According to r²SCAN+rVV10, Ca₂LaHfAs₄ (P2/m, No. 10) has a total DOS at the Fermi energy calculated with SOC of 0.51 per eV per atom.
According to r²SCAN+rVV10, W₂MoTe₂Se₂S₂ (P3m1, No. 156) has a total DOS at the Fermi energy calculated with SOC of 0.04 per eV per atom.
According to r2SCAN, Na₂Cu₂TeSe (P6̄m2, No. 187) has a total DOS at the Fermi energy calculated with SOC of 0.003 per eV per atom.
At the r2SCAN level, Y₂CoIr₃P₄ (P4̄m2, No. 115) shows a total DOS at the Fermi energy calculated with SOC of 0.43 per eV per atom and a cohesive energy with SOC of 5.59 eV atom⁻¹.